DFT results

monoclinic FePO<sub>4</sub> in #14 by PBE+U → total magnetization per formula unit 0.00 μB
LiCoF<sub>4</sub> in #65 by GGA-PBEsol → total magnetization per formula unit 0.00 μB
KNa<sub>2</sub>BP<sub>2</sub> in #12 by r2SCANh → total magnetization per formula unit 0.00 μB
ScHfCo<sub>2</sub> in #123 by PBEsol+SOC → total magnetization per formula unit 1.11 μB
Hg<sub>8</sub>Zn<sub>3</sub>RhSe<sub>12</sub> in #1 by r2SCAN+rVV10 → total magnetization per formula unit 0.00 μB
MgRhCo<sub>2</sub>C in #123 by LDA (remark: other calculations of this phase find no net moment) → total magnetization per formula unit 0.86 μB
Ca2TiVO6 in P21/m by r2SCAN+U → total magnetization per formula unit 0.00 μB
Fe2PtNi9 in P4/mmm by LDA (remark: another spin order may be lower) → total magnetization per formula unit 11.01 μB
KNiBr<sub>3</sub> in #140 by r2SCAN+rVV10 → total magnetization per formula unit 0.00 μB
LaMn<sub>2</sub>NbO<sub>6</sub> in #7 by r²SCAN → total magnetization per formula unit 0.00 μB
ZnCoSe2 in P3m1 by r²SCAN → total magnetization per formula unit 0.00 μB
NaTlS<sub>2</sub> in #140 by r²SCAN → total magnetization per formula unit 0.00 μB